When CsAu3Se2 (P-3m1) is calculated with r2SCAN+SOC, the Seebeck coefficient at zero doping and 900 K with 1/τ(E) ∝ DOS(E) is 42 uV/K.
When SrZnPuO$_{5}$ (No. 15) is calculated with DFT (r2SCAN), the unsigned on-site spin magnetic moment (Pu, w/ SOC) is 1.81 μB.
We ran DFT (r2SCAN) on Yb$_{2}$RhIrO$_{6}$ (No. 12) and found that its Yb 5d PDOS per atom integrated over occupied states is 1.1, its Yb 5d-band center vs. E$_{F}$ (occupied states) is -5.06 eV, its Yb 4f PDOS per atom integrated over occupied states is 13.3, its Yb 4f-band center vs. E$_{F}$ (occupied states) is -1.64 eV, its Rh 4d PDOS per atom integrated over occupied states is 7.3 and its Rh 4d-band center vs. E$_{F}$ (occupied states) is -2.96 eV.
When rock-salt titanium monocarbide (No. 225) (under uniaxial strain of -1.5% in the [001] direction) is calculated with DFT (PBEsol), the lowest zone-center optical phonon frequency (negative if imaginary) is 534.4 cm⁻¹, the ab-plane electron-phonon resistivity at 300 K is 12.10 μΩ cm, the c-axis ρ$_{e}$-ph at 300 K is 11.52 μΩ cm, the electron-phonon coupling constant λ is 0.193 and the 300 K electron mean free path is 22.57 nm. When unstrained TiC (Fm-3m) is measured, the resistivity is 60 μΩ cm (298 K). When unstrained TiC (NaCl type, Fm-3m) is measured, the resistivity is 59.5 μΩ cm.
We ran DFT (r2SCAN) on GdZnPO (No. 166) and found that its E$_{hull}$ is 0.0 meV/atom, its cohesive energy of the solid is 4.98 eV per atom and its theoretical density is 6.65 g/cm3.
We ran DFT (r2SCAN) on In$_{2}$GeTe$_{3}$ (No. 44) and found that its mean atomic volume is 29.6 Å3/atom.
We ran DFT (r2SCAN) on Zr$_{2}$GeN (No. 194) and found that its shear modulus is 80.9 GPa, its E is 209 GPa, its Poisson's ratio is 0.29, its theoretical density is 7.04 g/cm3, its bulk modulus (K) is 166 GPa and its universal anisotropy index A^U is 0.53.
When SrPtO3 (Pnma) is calculated with DFT (r2SCAN), the E$_{hull}$ is 59 meV/atom, the cohesive energy of the solid is 4.86 eV per atom, the theoretical density is 8.78 g/cm3 and the DFT+SOC formation energy is -1.684 eV per atom.
When MoP (P-6m2) (+1.5% shear strain between [0001] and [11-20]) is calculated with DFT (PBEsol), the lowest zone-center optical phonon frequency (negative if imaginary) is 397.9 cm⁻¹, the electron-phonon coupling constant λ is 0.268 and the 300 K electron mean free path is 11.18 nm.
When Si$_{37.4}$Al$_{3.7}$O$_{15.9}$N$_{43}$ glass is calculated with r2SCAN+rVV10 (remark: a learned potential made the glass), the mass per unit volume is 2.96 g/cm3.
When a neutral Nb-on-Mo antisite (site 4 of 4) in NbMo15 (Pm-3m) (32-atom cell, Nb-rich) is calculated with WC (remark: doubtful: it includes the strain energy of another functional's geometry), the E$_{form}$ is -0.40 eV.
We ran DFT-LDA on C$_{7}$H$_{4}$I$_{2}$Se (No. 11) (remark: doubtful: it includes the strain energy of another functional's geometry) and found that its enthalpy of formation is 0.21 eV per atom.